According to r²SCAN+rVV10, 2H-LiTaS₂ (P6₃/mmc, hexagonal) has a bulk modulus of 95 GPa. According to DFT (PBEsol), AlBP₂ (R3m, rhombohedral) ((11-20)-plane biaxial strain: -1%) has a bulk modulus of 115 GPa. According to r2SCAN meta-GGA, HfRuPt2 (P4/mmm) has a bulk modulus of 256 GPa. At the DFT (PBEsol) level, antifluorite potassium oxide (Fm-3m, cubic) shows a bulk modulus of 31 GPa.